First-principles data

Sc₂CBi (P6₃/mmc) | r²SCAN | volume of the conventional unit cell 150.5 Å³ | number of formula units Z 2
Gd₂Hf₂O₅S₂ (I4/mmm) | r²SCAN | unit cell volume 367.6 Å³ | number of formula units Z 2 | volume per atom 16.71 Å³